Computed values

formula	symmetry	system	theory	remark	result
EuTa₆O₁₆	Amm2	-	hybrid DFT (HSE06)	-	computed minimum direct energy gap 1.03 eV
PdPt₂Sn₆	P3̄m1	-	DFT (r2SCAN)	-	mean imaginary dielectric constant ε₂ due to interband transitions at wavelengths of 800 to 2500 nm 28
Be₂Si₂Bi₃Sb	C2	-	HISS+SOC	-	mh* (harmonic average over directions) 0.107 m0; formation energy referenced to the I4̄2d phases of BeSiSb₂ and BeSiBi₂ 1.544 meV/atom
Cs2RbMn2Cl7	I4/mmm	-	r2SCAN+U+rVV10	-	mean Bader basin volume V_Bader of Cs 37.2 Å^3; mean Bader basin volume V_Bader of Rb 27.3 Å^3; mean Bader basin volume V_Bader of Mn 11.2 Å^3; mean Bader basin volume V_Bader of Cl 30.7 Å^3
Ru₂ZnB	Cmcm	-	DFT (r2SCAN)	-	partial DOS of Ru 4d states at EF per eV and Ru atom 0.79; partial DOS of Zn 3d states at EF per eV and Zn atom 0.025; partial DOS of B 2p states at EF per eV and B atom 0.065
HgBeTe₂	Cm	electron carriers	r2SCAN + spin-orbit coupling	The undoped crystal's own electrons and holes change the coefficient by 10 μV/K or more up to 10¹⁸ per cm³ at 900 K, and the second set's often at heavier doping and lower temperature too. Those values hang on the gap, and on giving electrons and holes the same relaxation time. r2SCAN usually makes a gap too narrow. HSE06 gives these bands a gap of 1.37 eV	largest ratio of power factor to scattering time at room temperature 14 ×10¹⁰ W/(m K² s); largest ratio of power factor to scattering time at 600 K 41 ×10¹⁰ W/(m K² s); largest ratio of power factor to scattering time at 900 K 67 ×10¹⁰ W/(m K² s)
La₄Ir₃	I4̄3d	-	DFT (r2SCAN)	-	partial DOS of La 5d states at EF per eV and La atom 0.64; partial DOS of La 4f states at EF per eV and La atom 0.067; partial DOS of Ir 5d states at EF per eV and Ir atom 0.23
columbite-type MnTa₂O₆	-	-	hybrid DFT (HSE06)	-	max. abs. magnetic moment per Mn atom (within atomic spheres) 4.14 μ_B
Pd₂NiAu (1 1 0)	P4/mmm	3.9 Å thick film	hybrid DFT (HSE06)	-	maximum local spin moment 1.522 μ_B
RuCo₂NiAl₄	P4/mmm	(100) plane strained biaxially by -2.4%	hybrid DFT (HSE06)	-	net magnetic moment μ 0.20 μB/atom
junction between SrTiO₃ and La₀.₅Bi₀.₅Sc₀.₅Lu₀.₅O₃ grown on BaTiO₃(001)	-	-	a dielectric-dependent hybrid + spin-orbit coupling	this method failed a lab check: barrier for electrons	conduction-band offset (La₀.₅Bi₀.₅Sc₀.₅Lu₀.₅O₃ minus SrTiO₃) 1.083 eV
CuNBr	P21/c	-	hybrid DFT (HSE06)	-	computed minimum direct energy gap 3.52 eV; computed SOC-corrected band gap 3.51 eV
PdSe	P4₂/mbc	substitutional Br on the Se site (BrSe), Wyckoff position 16i (0.11, 0.82, 0.22)	DD-RSH-CAM	further charges may be stable	(0/+) donor level above the valence band 0.83 eV; (0/+) donor level below the conduction band 0.01 eV
Ca2Ge3O8	C2/m	self-trapped hole	DFT (r2SCAN)	-	self-trapping energy 0.81 eV; energy level above the valence band maximum 2.05 eV; lattice deformation energy 1.24 eV; barrier height for site-to-site hopping 0.37 eV
Sr₃AlAs₃	Cmce	substitutional O on the As site (OAs), Wyckoff site 8f, x = 0, y = 0.21, z = 0.4, optimal growth conditions for forming this defect	r2SCAN+rVV10 with HSE06 band edges	-	defect formation energy at the valence band maximum (q = +1) 0.28 eV; defect formation energy at the valence band maximum (q = -1) 2.93 eV
Ti₂MoC	C2/m	-	MS-B86bl	-	volume 13.3 Å3/atom